Computed values

| Compound | Symmetry | Theory | Remark | Result |
|---|---|---|---|---|
| cesium niobium indium phosphide Cs4NbInP4 | P21212 | r²SCAN | - | unit cell volume (Z = 2) 702.8 Å³ |
| barium zirconium titanium oxide Ba2ZrTiO6 | Pmm2 | PET-OMat-S+D3(BJ) (machine-learned potential) | - | unit cell volume 140.7 Å³; number of atoms in the cell 10 |
| Be3Mn3Se4Te2 | P3m1 | MACE-MPA-0 (machine-learned potential) | not the ground state | unit cell volume 268.3 Å³; number of formula units Z 1; volume per atom 22.36 Å³ |
| copper(II) selenide (CuSe) | F-43m | LDA | - | unit cell volume (Z = 4) 155.7 Å³; volume per atom 19.46 Å³ |
| thallium indium telluride Tl2In2Te3 | R-3m | r²SCAN | - | unit cell volume (hexagonal axes, 21 atoms) 786.7 Å³; volume per atom 37.46 Å³ |
| barium magnesium antimonide BaMg2Sb2 | I4/mmm | PBEsol | - | unit cell volume 298.1 Å³; number of formula units Z 2 |
| barium cadmium fluoride Ba3CdF8 | Pm-3m | PBEsol | - | unit cell volume (Z = 1) 210.4 Å³; volume per atom 17.53 Å³ |
| TiNbRu2 intermetallic | P4/mmm | PET-OMat-S (machine-learned potential) | - | unit cell volume 61.26 Å³; number of atoms in the cell 4 |
| zinc sulfide Zn2S3 | P21 | r²SCAN+rVV10 | - | unit cell volume 1644 Å³; number of formula units Z 16 |
| lithium iridium antimonide Li2IrSb | F-43m | r²SCAN | - | unit cell volume (16 atoms) 240.3 Å³; volume per atom 15.02 Å³ |
| Co3Pt5 intermetallic | P4/mmm | MEAM (force field) | - | unit cell volume 111.2 Å³; number of formula units Z 1 |
| ordered Si0.125Ge0.875 | P-43m | GFN1-xTB (tight binding) | - | unit cell volume (8 atoms) 192.1 Å³ |